Computed values

Compound	Symmetry	System	Functional	Remark	Result
Ta2O5	Cm, #8	interstitial tantalum	r2SCAN with HSE06 band edges	further charges may be stable	300 K emission peak width (FWHM) for capture of a VBM hole by the +3 charge state 0.56 eV
alpha-quartz SiO2	P3221, #154	arsenic incorporated on the silicon sublattice	DD-RSH-CAM	-	300 K emission peak width (FWHM) for capture of a VBM hole by the 0 charge state 1.19 eV
sphalerite ZnTe	-	molybdenum interstitial	DD-RSH-CAM	-	300 K emission peak width (FWHM) for capture of a VBM hole by the 0 charge state 0.26 eV
21R-SiC	-	aluminum incorporated on the carbon sublattice, site 3a at 0 0 0.27	r2SCAN with HSE06 band edges	further charges may be stable	300 K emission peak width (FWHM) for capture of a VBM hole by the -1 charge state 0.41 eV
α-BeO	-	carbon incorporated on the oxygen sublattice	HSE06	-	300 K emission peak width (FWHM) for capture of a VBM hole by the -2 charge state 0.92 eV
BiAsO4	P21/c	N on O's site, site 4e at 0.36 0.6 0.03	r2SCAN with HSE06 band edges	-	PL band width W(300 K) for electron capture by the 0 state 0.70 eV
MgZn7O8	Cm, #8	cobalt incorporated on the magnesium sublattice	r2SCAN with HSE06 band edges	-	300 K emission peak width (FWHM) for capture of a VBM hole by the 0 charge state 0.51 eV
Y4Ti3GeO14	R-3m, #166	fluorine incorporated on the oxygen sublattice, site 18h at 0.14 0.86 0.69	r2SCAN with HSE06 band edges	further charges may be stable	300 K emission peak width (FWHM) for capture of a VBM hole by the 0 charge state 0.66 eV
Hf3SiO8	I-42m, #121	interstitial hafnium	r2SCAN with HSE06 band edges	further charges may be stable	300 K emission peak width (FWHM) for capture of a VBM hole by the +2 charge state 0.54 eV
Ca2SnO4	Pbam	Li on Ca's site	DD-RSH-CAM	-	PL band width W(300 K) for electron capture by the 0 state 0.73 eV
ScWN3	R3c, #161	antisite scandium on the tungsten sublattice	r2SCAN with HSE06 band edges	-	300 K emission peak width (FWHM) for capture of a VBM hole by the +2 charge state 0.57 eV
2H-WSe2	-	ruthenium incorporated on the tungsten sublattice	r2SCAN+rVV10 with HSE06 band edges	-	PL band width W(300 K) for electron capture by the +1 state 0.21 eV
CuMg2GaS4	I-42m, #121	lithium incorporated on the magnesium sublattice	r2SCAN with HSE06 band edges	further charges may be stable	PL band width W(300 K) for electron capture by the 0 state 0.27 eV
monoclinic Dy2O3	C2/m	S on O's site, site 2a at 0 0 0	r2SCAN with HSE06 band edges	further charges may be stable	PL band width W(300 K) for electron capture by the +1 state 0.46 eV
trigonal K2GeF6	-	gallium incorporated on the germanium sublattice	r2SCAN with HSE06 band edges	further charges may be stable	PL band width W(300 K) for electron capture by the 0 state 1.03 eV
β-Si3N4	P63/m, #176	phosphorus incorporated on the nitrogen sublattice, site 6h at 0.33 0.3 0.25	DD-RSH-CAM	-	PL band width W(300 K) for electron capture by the +1 state 0.71 eV